DFT results

r²SCAN run on monoclinic Mn₇Si₃O₁₄ [P2₁], neutral missing oxygen atom finished: vacancy-induced change in total magnetic moment = 0.00 Bohr magnetons
r²SCAN+rVV10 run on NiCo3Te8 [R-3m] finished: B0 = 45 GPa
r²SCAN + spin-orbit coupling run on BaSrAg2S2F2 [P4mm], electrons finished: thermoelectric power (TEP) at room temperature with doping of 1e+18 per cubic centimetre = -378 μV K⁻¹, thermoelectric power (TEP) at room temperature with doping of 1e+19 per cubic centimetre = -190 μV K⁻¹, thermoelectric power (TEP) at room temperature with doping of 1e+20 per cubic centimetre = -59 μV K⁻¹
OFR2 run on orthorhombic La₂Ir₅B₄ [Fmmm], ruthenium replacing iridium (site 2 of 3), substitution level 1/15 (remark: doubtful: it includes the strain energy of another functional's geometry) finished: substitutional energy = 0.0 eV
r²SCAN with HSE06 band edges run on BiCdS2Br [C2/m], Bi vacancy finished: ZPL position for electron capture by a center of charge -2 = 1.45 eV, E_rel (e⁻ capture at q = -2) = 0.91 eV, mean energy of the phonons coupled to electron capture by a center of charge -2 = 18 meV, lower bound to the Huang-Rhys S factor for electron capture at a centre in charge state -2 = 50.5, classical barrier for electron capture by multiphonon emission at a center of charge -2 = 0.08 eV, PL band maximum ħω_max for radiative capture of a CBM electron in charge state -2 = 0.54 eV
r²SCAN run on hexagonal Zr₅Sn₃Te [P6₃/mcm] finished: absorption cross section per unit volume of a small sphere in water from 400 to 700 nm = 13 μm²/μm³, absorption cross section per unit volume of a small sphere in water from 700 to 1350 nm = 5.5 μm²/μm³
HSE run on monoclinic LiNb₂O₅ [Cc] finished: calculated band gap Eg = 0.8 eV
r²SCAN+rVV10 run on orthorhombic Co₂CuSnGe [Pmma] finished: elongation ratio of the Wulff shape = 1.04, flatness of the equilibrium crystal shape = 1.103, weighted surface energy of the Wulff shape = 1.64 J/m2, formation energy of a 5 nm nanoparticle = 0.157 eV/atom